DFT results

1. In3Pd12Mo (P4/mmm): r2SCAN energy above the convex hull 15 meV/atom, atomization energy per atom 4.26 eV/atom, density of states at the Fermi level 0.45 per eV per atom, bare linear specific-heat coefficient γb 17.1 mJ/(mol K²), density 11.36 g/cm3
2. RhLa4PTe2 (P2/m): r2SCAN+rVV10 energy above the convex hull 64 meV/atom, atomization energy per atom 5.46 eV/atom, density of states at the Fermi level 0.81 per eV per atom, bare linear specific-heat coefficient γb 15.20 mJ/(mol K²), density 6.44 g/cm3, formation energy with SOC -1.547 eV/atom
3. ZnIrCoGe (F-43m): r2SCAN energy above the convex hull 96 meV/atom, atomization energy per atom 4.44 eV/atom, density of states at the Fermi level 0.28 per eV per atom, bare linear specific-heat coefficient γb 2.68 mJ/(mol K²), density 12.46 g/cm3, formation energy with SOC -0.132 eV/atom
4. NbBaS3 (Pm-3m): r2SCAN energy above the convex hull 59 meV/atom, atomization energy per atom 5.17 eV/atom, density of states at the Fermi level 0.28 per eV per atom, bare linear specific-heat coefficient γb 3.30 mJ/(mol K²), density 4.67 g/cm3
5. Mg2Pd3Zn (P4/mmm): r2SCAN energy above the convex hull 8 meV/atom, atomization energy per atom 3.54 eV/atom, density of states at the Fermi level 0.25 per eV per atom, bare linear specific-heat coefficient γb 3.48 mJ/(mol K²), density 7.95 g/cm3
6. InNb6Si (Pm-3): r2SCAN energy above the convex hull 81 meV/atom, atomization energy per atom 5.91 eV/atom, density of states at the Fermi level 1.30 per eV per atom, bare linear specific-heat coefficient γb 24.56 mJ/(mol K²), density 8.24 g/cm3
7. Al6VZr (P4/mmm): r2SCAN energy above the convex hull 34 meV/atom, atomization energy per atom 4.39 eV/atom, density of states at the Fermi level 0.26 per eV per atom, bare linear specific-heat coefficient γb 4.80 mJ/(mol K²), density 3.96 g/cm3
8. FeTaSi (Pnma): r2SCAN energy above the convex hull 0.0 meV/atom, atomization energy per atom 6.29 eV/atom, density of states at the Fermi level 0.57 per eV per atom, bare linear specific-heat coefficient γb 4.02 mJ/(mol K²), density 10.75 g/cm3, formation energy with SOC -0.528 eV/atom
9. Gd2Sc2Tl2O (I4/mmm): r2SCAN energy above the convex hull 0.0 meV/atom, atomization energy per atom 4.58 eV/atom, density of states at the Fermi level 0.22 per eV per atom, bare linear specific-heat coefficient γb 3.64 mJ/(mol K²), density 8.67 g/cm3, formation energy with SOC -1.327 eV/atom
10. GaYb (Pm-3m): r2SCAN energy above the convex hull 10 meV/atom, atomization energy per atom 3.04 eV/atom, density of states at the Fermi level 0.82 per eV per atom, bare linear specific-heat coefficient γb 3.88 mJ/(mol K²), density 8.93 g/cm3, formation energy with SOC -0.628 eV/atom
11. CuCeCaS4 (P21/m): r2SCAN energy above the convex hull 67 meV/atom, atomization energy per atom 4.72 eV/atom, density of states at the Fermi level 0.38 per eV per atom, bare linear specific-heat coefficient γb 6.30 mJ/(mol K²), density 4.30 g/cm3
12. CuAg2GeS4 (Pmn21): r2SCAN energy above the convex hull 30 meV/atom, atomization energy per atom 3.45 eV/atom, density of states at the Fermi level 0.66 per eV per atom, bare linear specific-heat coefficient γb 12.40 mJ/(mol K²), density 4.81 g/cm3
13. Ba3AlSn2O9 (P-3m1): r2SCAN energy above the convex hull 85 meV/atom, atomization energy per atom 5.33 eV/atom, density of states at the Fermi level 0.40 per eV per atom, bare linear specific-heat coefficient γb 14.1 mJ/(mol K²), density 6.77 g/cm3, formation energy with SOC -2.539 eV/atom
14. Sn4Rh (Ccce): r2SCAN energy above the convex hull 41 meV/atom, atomization energy per atom 3.90 eV/atom, density of states at the Fermi level 0.40 per eV per atom, bare linear specific-heat coefficient γb 4.65 mJ/(mol K²), density 8.26 g/cm3, formation energy with SOC -0.199 eV/atom
15. PtRh3 (C2/m): r2SCAN energy above the convex hull 8 meV/atom, atomization energy per atom 5.52 eV/atom, density of states at the Fermi level 1.40 per eV per atom, bare linear specific-heat coefficient γb 13.16 mJ/(mol K²), density 14.82 g/cm3, formation energy with SOC -0.020 eV/atom
16. ZnIr2Ni5 (Fmm2): r2SCAN energy above the convex hull 39 meV/atom, atomization energy per atom 4.91 eV/atom, density of states at the Fermi level 1.12 per eV per atom, bare linear specific-heat coefficient γb 21.12 mJ/(mol K²), density 12.98 g/cm3, formation energy with SOC -0.045 eV/atom
17. Ga2AuMgSr (Imm2): r2SCAN energy above the convex hull 27 meV/atom, atomization energy per atom 3.10 eV/atom, density of states at the Fermi level 0.40 per eV per atom, bare linear specific-heat coefficient γb 4.75 mJ/(mol K²), density 6.74 g/cm3, formation energy with SOC -0.589 eV/atom
18. Zn2CoY8 (C2/m): r2SCAN energy above the convex hull 36 meV/atom, atomization energy per atom 3.83 eV/atom, density of states at the Fermi level 0.51 per eV per atom, bare linear specific-heat coefficient γb 13.3 mJ/(mol K²), density 5.10 g/cm3
19. La7Co2Zn2 (Cmmm): r2SCAN energy above the convex hull 108 meV/atom, atomization energy per atom 3.68 eV/atom, density of states at the Fermi level 1.14 per eV per atom, bare linear specific-heat coefficient γb 29.5 mJ/(mol K²), density 6.37 g/cm3
20. Al2IrRuFe2Ti2 (P-4m2): r2SCAN energy above the convex hull 37 meV/atom, atomization energy per atom 5.58 eV/atom, density of states at the Fermi level 0.35 per eV per atom, bare linear specific-heat coefficient γb 6.64 mJ/(mol K²), density 8.71 g/cm3, formation energy with SOC -0.660 eV/atom
21. Ta2FeK3O9 (P-3m1): r2SCAN+U energy above the convex hull 127 meV/atom, density of states at the Fermi level 0.31 per eV per atom, bare linear specific-heat coefficient γb 11.1 mJ/(mol K²), density 5.85 g/cm3, formation energy with SOC -2.371 eV/atom
22. Bi4Pd15La (P4/mmm): r2SCAN energy above the convex hull 33 meV/atom, atomization energy per atom 4.06 eV/atom, density of states at the Fermi level 0.53 per eV per atom, bare linear specific-heat coefficient γb 25.2 mJ/(mol K²), density 12.19 g/cm3, formation energy with SOC -0.286 eV/atom
23. Pb13Rh4Sr3 (Pm-3n): r2SCAN energy above the convex hull 0.0 meV/atom, atomization energy per atom 3.56 eV/atom, density of states at the Fermi level 0.46 per eV per atom, bare linear specific-heat coefficient γb 21.8 mJ/(mol K²), density 10.56 g/cm3, formation energy with SOC -0.375 eV/atom
24. Ga2CuRh (I-4m2): r2SCAN energy above the convex hull 55 meV/atom, atomization energy per atom 4.16 eV/atom, density of states at the Fermi level 0.23 per eV per atom, bare linear specific-heat coefficient γb 2.12 mJ/(mol K²), density 9.45 g/cm3